trigonal CuAg4Ga7 [P-3m1, no. 164] by r2SCAN meta-GGA → absorptive part of the interband relative permittivity at 3 eV 8.0, absorptive part of the interband relative permittivity at 5 eV 3.6
tetragonal LaYRu4P4 [P4/mmm, no. 123] by r2SCAN meta-GGA → elastic stiffness C11 322 GPa, elastic stiffness C12 123 GPa, elastic stiffness C13 80.3 GPa, elastic stiffness C33 156 GPa, elastic stiffness C44 63.8 GPa, elastic stiffness C66 151 GPa
rhombohedral Mo2Fe3Ge [R-3m, no. 166] by r2SCAN + SOC → orbital moment per Mo atom (M ∥ c) -0.005 μ_B, orbital moment per Ge atom (M ∥ c) 0.003 μ_B, orbital magnetic moment of molybdenum with spins along the a axis -0.002 μ_B
In11Se16 [P-4m2] by r2SCAN+rVV10 → Fermi-level density of states 0.14 per eV per atom
Au2Am(SO4)4 [C2/m] by r2SCAN shifted to the HSE06 gap → refractive index n at 40° from [100] (λ = 589 nm) 2.36, RI at 589 nm (21° from the c axis) 1.80, n_b(589 nm) 2.76
VFe14Si [Cmmm] by r2SCAN meta-GGA → ⟨V_Bader⟩(V) 9.9 Å³, ⟨V_Bader⟩(Fe) 11.7 Å³, ⟨V_Bader⟩(Si) 14.1 Å³
orthorhombic BiSc6Se4 [Cmcm, no. 63] by r2SCAN meta-GGA → average Bi Bader charge -2.02 e, average Sc Bader charge 1.41 e, average Se Bader charge -1.60 e
TbTmMgS4 [Imma] by HSE06 hybrid DFT (remark: 4f levels left out) → theoretical direct band gap 2.75 eV
tetragonal La10S19 [P42/n, no. 86] by r2SCAN meta-GGA → S–S nearest-neighbor distance 2.13 Å, nearest-neighbour La–S distance 2.90 Å
Cs2InAs [Amm2] by HSE06 hybrid DFT → theoretical direct band gap 0.67 eV, theoretical band gap including spin-orbit coupling 0.63 eV
CrBr3 [R-3] by DFT (PBE) (remark: the highest of several in any direction) → ν_LO(Γ) 295 cm-1
monoclinic Li2YScSe4 [P2/m, no. 10] by SevenNet-0 (machine-learned potential) → lowest zone-centre optic mode frequency (negative when imaginary) 66.19 cm-1